DFT results

Rh5Mn2GeB2 [P4/mbm, No. 127] was studied in r2SCAN, where its ⟨V_Bader⟩(Mn) equals 10.8 Å^3, its ⟨V_Bader⟩(Rh) equals 15.5 Å^3, its ⟨V_Bader⟩(Ge) equals 12.3 Å^3 and its ⟨V_Bader⟩(B) equals 6.9 Å^3. Within r2SCAN, intermetallic TaNi4Zn3 [P4/mmm, No. 123] is found to have a ⟨V_Bader⟩(Ta) of 14.1 Å^3, a ⟨V_Bader⟩(Ni) of 12.4 Å^3 and a ⟨V_Bader⟩(Zn) of 11.2 Å^3. Within r2SCAN, LaMg3Zn3 [P63/m] is found to have a ⟨V_Bader⟩(La) of 23.5 Å^3, a ⟨V_Bader⟩(Mg) of 11.9 Å^3 and a ⟨V_Bader⟩(Zn) of 30.5 Å^3. PtI4O12 [P-1, No. 2] was studied in r2SCAN+rVV10, where its ⟨V_Bader⟩(Pt) equals 12.4 Å^3, its ⟨V_Bader⟩(I) equals 15.9 Å^3 and its ⟨V_Bader⟩(O) equals 14.4 Å^3. Within r2SCAN, intermetallic Sc4RuGa3 [Pmm2, No. 25] is found to have a ⟨V_Bader⟩(Sc) of 12.2 Å^3, a ⟨V_Bader⟩(Ru) of 27.4 Å^3 and a ⟨V_Bader⟩(Ga) of 25.1 Å^3. Within r2SCAN+rVV10, C20H12FIO2S [P-1, No. 2] is found to have a ⟨V_Bader⟩(C) of 10.5 Å^3, a ⟨V_Bader⟩(H) of 6.5 Å^3, a ⟨V_Bader⟩(O) of 16.0 Å^3, a ⟨V_Bader⟩(S) of 14.0 Å^3, a ⟨V_Bader⟩(I) of 50.2 Å^3 and a ⟨V_Bader⟩(F) of 16.1 Å^3. Within r2SCAN, intermetallic Y2Mg17Ru4 [I-42m, No. 121] is found to have a ⟨V_Bader⟩(Y) of 19.3 Å^3, a ⟨V_Bader⟩(Mg) of 11.0 Å^3 and a ⟨V_Bader⟩(Ru) of 66.2 Å^3. Within r2SCAN, the lithium palladium rhodium fluoride Li2PdRhF8 [Cmmm, No. 65] is found to have a ⟨V_Bader⟩(Li) of 3.0 Å^3, a ⟨V_Bader⟩(Pd) of 12.7 Å^3, a ⟨V_Bader⟩(Rh) of 11.7 Å^3 and a ⟨V_Bader⟩(F) of 13.1 Å^3. Within r2SCAN+rVV10, the barium arsenide Ba20As11 [P-1, No. 2] is found to have a ⟨V_Bader⟩(Ba) of 35.9 Å^3 and a ⟨V_Bader⟩(As) of 52.0 Å^3. the thallium calcium indium chloride Tl2CaInCl5 [Cmc21, No. 36] was studied in r2SCAN+rVV10, where its ⟨V_Bader⟩(Tl) equals 32.1 Å^3, its ⟨V_Bader⟩(Ca) equals 13.2 Å^3, its ⟨V_Bader⟩(In) equals 34.9 Å^3 and its ⟨V_Bader⟩(Cl) equals 33.6 Å^3. Within r2SCAN+rVV10, AgYSrTe2Se [Cmcm, No. 63] is found to have a ⟨V_Bader⟩(Ag) of 21.3 Å^3, a ⟨V_Bader⟩(Sr) of 20.2 Å^3, a ⟨V_Bader⟩(Y) of 15.9 Å^3, a ⟨V_Bader⟩(Te) of 41.3 Å^3 and a ⟨V_Bader⟩(Se) of 31.1 Å^3. Within r2SCAN, the iron selenide Fe3Se8 [R-3, No. 148] is found to have a ⟨V_Bader⟩(Fe) of 11.4 Å^3 and a ⟨V_Bader⟩(Se) of 24.5 Å^3.